Computed values

Task: estimate the HSE06 hybrid DFT result for a vacancy–vacancy defect pair (V_C–V_Si) in 4H-SiC.
Answer: M_tot (q = -1) 1 μB, M_tot (q = -2) 0 μB and M_tot (q = -3) 1 μB

Task: estimate the HSE06 hybrid DFT result for C on Al's site next to Ti on Al's site in α-Al2O3 in R-3c (remark: C_Al–Ti_Al(-1) has rearranged away from the named sites).
Answer: M_tot (q = -1) 1 μB

Q: What does HSE06 hybrid DFT give for a Ca–W defect pair (Ca_Hf–W_Hf) in monoclinic HfO2 in #14 (remark: the host may rearrange around Ca_Hf–W_Hf(+3))?
A: The M_tot (q = +3) is 1 μB.

Task: estimate the HSE06 hybrid DFT result for a vacancy of O next to a vacancy of Zr in monoclinic ZrO2 in P21/c (remark: the host may rearrange around v_O–v_Zr(+1)).
Answer: M_tot (q = +1) 1 μB

Q: What does HSE06 hybrid DFT give for a C vacancy in cubic diamond (C)?
A: The M_tot (q = +2) is 0 μB, the M_tot (q = +1) is 1 μB, the M_tot (q = -1) is 3 μB and the M_tot (q = -2) is 2 μB.

Q: What does HSE06 hybrid DFT give for an In–vacancy defect pair (In_Ga–V_Ga) in β-Ga2O3 (remark: In_Ga–v_Ga(+1) can rearrange into a lower defect; In_Ga–v_Ga can rearrange into a lower defect; the host may rearrange around In_Ga–v_Ga(+1); another spin is within 0.1 eV)?
A: The M_tot (q = +1) is 0 μB.

Q: What does HSE06 hybrid DFT give for Ge on Si's site next to Zn on Si's site in diamond cubic Si in Fd-3m?
A: The M_tot (q = -1) is 1 μB and the M_tot (q = -2) is 0 μB.

Q: What does HSE06 hybrid DFT give for a Si–Ti defect pair (Si_N–Ti_Si) in beta-Si3N4 (remark: another spin is within 0.1 eV)?
A: The M_tot (q = +2) is 3 μB.